First-principles data

At the PBEsol level, Lu3Ta2N5O2 (I4/mmm, No. 139) shows a unit cell volume of 309.0 Å³ and a number of atoms in the cell of 24.
At the PBEsol level, SC16 aluminum arsenide shows a cell volume V of 335.1 Å³ and a number of formula units Z of 8.
At the r²SCAN+rVV10 level, Gd(OH)2Br (P21/m) shows a volume of the unit cell (Z = 2) of 151.9 Å³.
According to r2SCAN, PmAu5Zn (P42/mmc) has a unit cell volume of 267.7 Å³ and a number of formula units Z of 2.
According to r2SCAN, CaSWO6 (P3) has a volume of the conventional unit cell of 121.8 Å³ and a number of atoms in the cell of 9.
According to LDA, ZrSe2 (zirconium diselenide) (R-3m, No. 166) has a volume of the unit cell (hexagonal axes) of 436.4 Å³ and a number of atoms in the cell of 18.
At the HSE06+D3 level, DyAs (dysprosium arsenide) (Fm-3m, No. 225) shows a unit cell volume (Z = 4) of 185.4 Å³.
At the PBEsol level, wurtz-stannite Cu2HgSiS4 shows a unit-cell volume of 300.0 Å³ and a number of atoms in the cell of 16.
According to revPBE, Na2TaNbO6 (Amm2, No. 38) has a conventional cell volume of 353.8 Å³ and a number of formula units Z of 2.
At the r2SCAN level, BaDy2O4 (Pnma, No. 62) shows a conventional cell volume (Z = 4) of 435.1 Å³.
According to r2SCAN, Ca3TlAs3 (Pnma) has a unit cell volume of 737.2 Å³ and a number of formula units Z of 4.
According to r2SCAN, Co2Al2Ga (P-3m1, No. 164) has a unit-cell volume of 66.72 Å³ and a number of atoms in the cell of 5.